DFT results

r²SCAN+rVV10 predicts that InO(NO3) (space group Pcca) has a unit cell volume (24 atoms) of 258.5 Å³.